Calculated properties

* ZrTaSi4 (Pmma, orthorhombic): GGA-PBE volume of the conventional unit cell 191.6 Å³, number of formula units Z 2